DFT results

platinum tin sulfide PtSn$_{3}$S$_{8}$ (R-3m, no. 166)
functional: r²SCAN+rVV10
pressure derivative of the band gap: -158 meV/GPa
calculated volumetric deformation potential of the energy gap: 4.03 eV
calculated direct-gap volume deformation potential a$_{V}$: 4.14 eV
bulk modulus −V(∂P/∂V): 25.5 GPa

SrLaMgRuO6 (Pc)
functional: DFT-r2SCAN
pressure derivative of the band gap: -5.8 meV/GPa
calculated volumetric deformation potential of the energy gap: 0.86 eV
calculated direct-gap volume deformation potential a$_{V}$: 0.46 eV
relative change in magnetic moment per unit volumetric strain, (dM/M)/(dV/V): 0.17
bulk modulus −V(∂P/∂V): 148 GPa

K2AuAsS4 (P21/m)
functional: r²SCAN+rVV10
pressure derivative of the band gap: -116 meV/GPa
calculated volumetric deformation potential of the energy gap: 2.37 eV
calculated direct-gap volume deformation potential a$_{V}$: 2.37 eV
bulk modulus −V(∂P/∂V): 20.4 GPa

strontium zirconium oxide Sr$_{4}$Zr$_{4}$O$_{11}$ (P1, no. 1)
functional: DFT-r2SCAN
pressure derivative of the band gap: 5.2 meV/GPa
calculated volumetric deformation potential of the energy gap: -0.73 eV
calculated direct-gap volume deformation potential a$_{V}$: 0.05 eV
bulk modulus −V(∂P/∂V): 140 GPa

aluminum tungsten selenide AlW$_{4}$Se$_{8}$ (F-43m, no. 216)
functional: DFT-r2SCAN
pressure derivative of the band gap: -16.4 meV/GPa
calculated volumetric deformation potential of the energy gap: 1.50 eV
calculated direct-gap volume deformation potential a$_{V}$: 0.90 eV
relative change in magnetic moment per unit volumetric strain, (dM/M)/(dV/V): 0.41
bulk modulus −V(∂P/∂V): 91.2 GPa

AgCNH2S2 (I-42d)
functional: DFT-r2SCAN
pressure derivative of the band gap: -54.5 meV/GPa
calculated volumetric deformation potential of the energy gap: 1.80 eV
calculated direct-gap volume deformation potential a$_{V}$: 1.15 eV
bulk modulus −V(∂P/∂V): 33.1 GPa

titanium tantalum oxide TiTa$_{2}$O$_{6}$ (C2/m, no. 12)
functional: r²SCAN+U
pressure derivative of the band gap: 0.4 meV/GPa
calculated volumetric deformation potential of the energy gap: -0.09 eV
calculated direct-gap volume deformation potential a$_{V}$: -0.01 eV
relative change in magnetic moment per unit volumetric strain, (dM/M)/(dV/V): 0.94
bulk modulus −V(∂P/∂V): 238 GPa

lithium tantalum sulfide Li$_{3}$TaS$_{4}$ (P-43m, no. 215)
functional: r²SCAN+rVV10
pressure derivative of the band gap: -76.9 meV/GPa
calculated volumetric deformation potential of the energy gap: 0.94 eV
calculated direct-gap volume deformation potential a$_{V}$: 0.43 eV
bulk modulus −V(∂P/∂V): 12.3 GPa

C$_{2}$H$_{9}$GaN$_{2}$ (Cc, no. 9)
functional: r²SCAN+rVV10
pressure derivative of the band gap: -30.2 meV/GPa
calculated volumetric deformation potential of the energy gap: 0.26 eV
calculated direct-gap volume deformation potential a$_{V}$: 0.20 eV
bulk modulus −V(∂P/∂V): 8.7 GPa

K$_{2}$SbF$_{5}$ (Cmcm, no. 63)
functional: DFT-r2SCAN
pressure derivative of the band gap: 4.4 meV/GPa
calculated volumetric deformation potential of the energy gap: -0.09 eV
calculated direct-gap volume deformation potential a$_{V}$: -0.20 eV
bulk modulus −V(∂P/∂V): 20.9 GPa

Ba3CaGe2 (Ibam)
functional: DFT-r2SCAN
pressure derivative of the band gap: -113 meV/GPa
calculated volumetric deformation potential of the energy gap: 2.30 eV
calculated direct-gap volume deformation potential a$_{V}$: 2.30 eV
bulk modulus −V(∂P/∂V): 20.3 GPa

potassium cobalt sulfide K$_{2}$CoS$_{2}$ (Ibam, no. 72)
functional: r²SCAN+rVV10
pressure derivative of the band gap: -20.8 meV/GPa
calculated volumetric deformation potential of the energy gap: 0.66 eV
calculated direct-gap volume deformation potential a$_{V}$: 0.66 eV
relative change in magnetic moment per unit volumetric strain, (dM/M)/(dV/V): 0.21
bulk modulus −V(∂P/∂V): 31.6 GPa